Computed values

YSc2S (R3m)
functional: r²SCAN
ε′(633 nm): -3.5
imaginary part of the dielectric constant at a wavelength of 633 nm: 16

monoclinic Pu3AlTl2O12 (C2/m, #12)
functional: r2SCAN+U
principal EFG component Vzz at the Tl site: -7.97 ×10²¹ V/m²
thallium electric field gradient (EFG) asymmetry parameter: 0.15
principal EFG component Vzz at the Al site: 2.14 ×10²¹ V/m²
aluminum electric field gradient (EFG) asymmetry parameter: 0.02
Al quadrupolar coupling constant CQ (absolute value): 7.58 MHz
highest Al NQR frequency: 2.27 MHz